Calculated properties

- Ti6MoBi2 (P-62m): DFT (r2SCAN) total magnetic moment 0.00 μB/formula unit